Simulation summary

WNi₈ in I4/mmm; r2SCAN; incompressibility: 241 GPa
TiPdZn in I4mm; r2SCAN; maximum spin moment within an atomic sphere: 0.52 μB
Zr₅Si₃/Si(110) contact, with segregated Pd; r2SCAN; interface energy: 0.36 J m-2
a-(SiO₂)₀.₇₇₃(Y₂O₃)₀.₂₂₇; r2SCAN+rVV10 (remark: a learned potential made the glass; this method failed its lab check; its conductivities tend to be low); κ_AF at 300 K: 0.732 W/(m·K); thermal diffusivity (300 K): 0.366 mm²/s
BaF₂(111) [Fm-3m] with a RbHoSe₂(0001) [R-3m] overlayer; r2SCAN+rVV10; work of separation: 0.266 J m-2; shortest film–substrate distance: 2.95 Å; interface dipole barrier: -0.982 eV
K₃NaCr₂O₈ in C2/c; r2SCAN; hole effective mass along the a axis: 7.2 mₑ; m*_h,b: 10 mₑ; m_h* (∥ c): 16 mₑ
Sc₂TaB₆ in P6/mmm; r2SCAN; modulus of elasticity in shear: 245 GPa; elastic modulus: 547 GPa
Hf₃SnO₈ in Cmmm; HSE06; theoretical lowest direct bandgap: 3.726 eV
Sc₅Ni₂Bi in I4/mcm; r2SCAN; N(E_F) with SOC: 1.04 per eV per atom
CaNi₆Ga₄ in P-6m2; r2SCAN; real permittivity ε′ at 633 nm: -5.6; imaginary permittivity ε″ at 633 nm: 18
Ga5PAs3Sb in R3m; PBEsol; shear modulus (VRH average): 38.96 GPa; VRH Young's modulus: 97.73 GPa; elastic constant C11: 122.8 GPa; elastic constant C12: 42.35 GPa; elastic constant C13: 32.68 GPa; elastic constant C33: 135.5 GPa
NbSn2S3Te2Se in Cm; r2SCAN+rVV10+SOC (remark: doubtful: it includes the strain energy of another functional's geometry); enthalpy of formation: -0.39 eV per atom
PbV₂O₆ in Pnma; r2SCAN; splitting of the top two valence bands: 0.21 eV
ZrVO2Cl2 in Pmm2; r2SCAN+U+rVV10; ⟨μ_spin(V)⟩ including induced moments: 3 μB
perovskite CaPbO₃, p-type conduction; HSE06+SOC; S (600 K, doping 1e+18 cm⁻³): 728 μV/K; S (600 K, doping 1e+19 cm⁻³): 530 μV/K; S (600 K, doping 1e+20 cm⁻³): 338 μV/K; S (600 K, doping 1e+21 cm⁻³): 164 μV/K
C₁₀H₁₂CuN₂O₈S₂ in P2₁/c; r2SCAN+rVV10; electric field gradient V_zz at N: -5.54 ×10²¹ V/m²; asymmetry parameter η of the N EFG tensor: 0.04; magnitude of e²qQ/h at the N site: 2.74 MHz; highest nuclear quadrupole resonance frequency of nitrogen: 2.08 MHz; electric field gradient V_zz at Cu: -12.1 ×10²¹ V/m²; asymmetry parameter η of the Cu EFG tensor: 0.05
CsCl-type RhZn; r2SCAN; reflectance at 450 nm: 50 %; reflectance at 550 nm: 45 %; reflectance at 633 nm: 43 %; reflectance at 650 nm: 45 %
AgCuHgGeTe₄ in I-4, antimony substituting for germanium, sublattice concentration 1/4; PET-OMat-S (machine-learned potential); energy of substitution: 0.55 eV
NaCaScF₆ in P3; PET-MAD-S 1.6 (machine-learned potential); lowest optical-branch frequency at the BZ center (negative for an imaginary mode): 60.52 cm⁻¹
Zr₃CuAu₂Al₃ in P-62m; r2SCAN; reflectance at 450 nm: 58 %; reflectance at 550 nm: 54 %; reflectance at 633 nm: 57 %; reflectance at 650 nm: 56 %
WNi15Al4 in P4/mmm; r2SCAN; net magnetization: 0.11 T; spin polarization ratio at the Fermi level: -51 %
C₆H₁₁NO₂ in Pna2₁, at p = 2 GPa; r2SCAN+D3(BJ); lattice constant a: 10.54 Å; lattice parameter b: 5.968 Å; c lattice constant: 9.032 Å; volumetric mass density: 1.510 g/cc; mean nearest-neighbour distance: 1.109 Å; distance from oxygen to the closest atom in its first coordination shell: 1.256 Å
SiGe₃O₈ in P-4, biaxially strained by -2.4% in the (001) plane; PBEsol; atomic volume: 15.3 Å³ per atom
Cd(HF)(AsF₆)₂ in P2₁/c, hydrogen vacancy, in the growth environment that most promotes this defect; r2SCAN with HSE06 band edges; formation energy E_f of the defect with charge +1 for a Fermi level at the top of the valence band: 1.57 eV; formation energy E_f of the defect with charge 0 for a Fermi level at the top of the valence band: 1.62 eV; formation energy E_f of the defect with charge -1 for a Fermi level at the top of the valence band: 5.02 eV
Ag₂FeNpO₆ in C2/m; r2SCAN+U; mean Bader charge on silver atoms: 0.75 e; mean Bader charge on iron atoms: 1.98 e; mean Bader charge on neptunium atoms: 2.90 e; mean Bader charge on oxygen atoms: -1.06 e
PdH₆C₄O₄ in P2₁/m; HSE06; ε_inf: 2.62; real part of the refractive index: 1.62; refractive index anisotropy (Δn): 0.096; normal-incidence reflectivity from ε_∞: 0.056; electronic polarizability: 13.6 Å³ per formula unit
Ni₉CuSn₂ in P4/mmm; r2SCAN; fractional change in magnetic moment per fractional change in volume: 1.52; bulk modulus (K): 190 GPa
KTlCaCl₆ in P-31c; r2SCAN+rVV10; E_above_hull: 14 meV per atom; atomization energy per atom: 3.36 eV per atom; volumetric mass density: 3.04 g/cc; E_form (SOC): -1.861 eV per atom
LaYV₂O₈ in I-4m2; r2SCAN; enthalpy of formation: -3.27 eV per atom
Tl₅MnCl₈ in Cmmm; r2SCAN+U+rVV10; separation of the two highest valence bands in the VBM spin channel: 0.00 eV
RbCu2TaSe4 in Ama2; r2SCAN; powder SHG coefficient: 8.16 pm/V; d_max for E(2ω) ∥ E(ω): 11.5 pm/V; Miller coefficient: 0.093 pm/V
BaAl in Cmcm; PBEsol; DOS within ~0.2 eV of E_F: 1.253 states/eV per atom; average Fermi velocity: 2.622 10⁵ m/s